Compound; Symmetry; Case; Theory; Remark; Result; measured
zinc aluminum telluride Zn3Al2Te6; R3, No. 146; absolute temperature 300 K; r²SCAN+rVV10; -; "κL 4.7 W m⁻¹ K⁻¹; lattice contribution to thermal conductivity in the isotopically pure limit 4.8 W m⁻¹ K⁻¹; lattice thermal conductivity at a grain size of 100 nm 2.3 W m⁻¹ K⁻¹; phonon thermal diffusivity 3.6 mm²/s; constant-volume heat capacity 1.32 MJ/(m³ K); mode-heat-capacity-weighted average anharmonic linewidth as a percentage of frequency 1.3"; -
TlMgTeI; P3m1; -; r²SCAN+rVV10; -; conduction-band effective mass 0.43 mₑ; -
Sr3ZnAl intermetallic; Cmcm, No. 63; -; r²SCAN+rVV10; -; "energy width ΔE of the hyperbolic window 0.00 eV; average imaginary part of the interband relative permittivity (800–2500 nm) 33"; -
ordered Ta0.5Nb0.5W; Pmmm, No. 47; -; DFT-PBEsol; -; "DOS within ~0.2 eV of EF 0.692 states/eV per atom; average Fermi velocity 6.796 10⁵ m/s"; -
scandium gallium arsenide Sc10Ga3As3; P-62m, No. 189; -; DFT-r2SCAN; -; "average atomic basin volume of scandium from Bader analysis 13.4 Å^3; average atomic basin volume of gallium from Bader analysis 30.9 Å^3; average atomic basin volume of arsenic from Bader analysis 30.4 Å^3"; -
rock-salt SnSe; Fm-3m; -; DFT-PBEsol; -; "G_Hill 29.61 GPa; polycrystalline Young's modulus (Hill) 75.40 GPa; elastic stiffness constant C11 144.7 GPa; elastic stiffness constant C12 10.70 GPa; elastic stiffness constant C44 15.91 GPa; Voigt-Reuss-Hill Poisson ratio ν_VRH 0.273"; SnSe (α, Pnma): shear modulus = 16 GPa, Young's modulus = 39 GPa, Poisson's ratio = 0.22
monoclinic HfO2; -; complex formed by N in an interstitial position and N in an interstitial position; DFT-HSE06; -; "E(+2/+4) - E_VBM 1.02 eV; E_CBM - E(+2/+4) 4.67 eV; E(0/+2) - E_VBM 1.90 eV; E_CBM - E(0/+2) 3.78 eV; E(−1/0) - E_VBM 3.33 eV; E_CBM - E(−1/0) 2.36 eV"; -
niobium ruthenium germanide NbRuGe; Pnma, No. 62; -; DFT-r2SCAN; -; "principal EFG component Vzz at the Nb site 4.88 ×10²¹ V/m²; η of the EFG at Nb 0.51; modulus of the niobium nuclear quadrupole coupling e²Qq/h 37.7 MHz; highest Nb NQR frequency 6.16 MHz; principal EFG component Vzz at the Ru site 2.08 ×10²¹ V/m²; η of the EFG at Ru 0.67"; -
Zr6CoIn2 intermetallic; P-62m, No. 189; -; DFT-r2SCAN; the magnetic order is undecided; "largest site-resolved magnetic moment 0.14 μ_B; saturation magnetization 0.10 T; magnitude of the spin polarisation P at the Fermi energy 7 %"; -
Co2TaAl intermetallic; Fm-3m, No. 225; -; DFT-r2SCAN; -; enthalpy of formation -0.5 eV atom⁻¹; -
potassium silver chromium oxide KAgCrO4; P2_1/m, No. 11; -; DFT-r2SCAN; -; r2SCAN gap without SOC 1.94 eV; -
Ni(H2PO4)2·2H2O; P2_1/c, No. 14; -; r²SCAN+U+rVV10; -; "shear modulus 30.0 GPa; elastic modulus 76.4 GPa; ν 0.27; ρ 2.65 g/cm³; bulk modulus 51.1 GPa; universal anisotropy 0.75"; -
UO2Br; Cmcm, No. 63; -; r²SCAN+rVV10; -; separation of the two highest valence bands in the VBM spin channel 0.04 eV; -
Hf2TiNi2Pd2As4; Pm; -; DFT-r2SCAN; -; "elastic stiffness C44 70.8 GPa; elastic stiffness C55 57.5 GPa; elastic stiffness C66 71.4 GPa; elastic stiffness C15 4.8 GPa; elastic stiffness C25 2.2 GPa; elastic stiffness C35 4.1 GPa"; -
CoCu5 intermetallic; P4/mmm, No. 123; -; DFT-r2SCAN; -; average volume per atom 11 Å3/atom; -
WMnB; Pmma; -; DFT-r2SCAN; -; "total DOS at the Fermi energy calculated with SOC 0.45 per eV per atom; cohesive energy including spin-orbit coupling 5.97 eV atom⁻¹"; -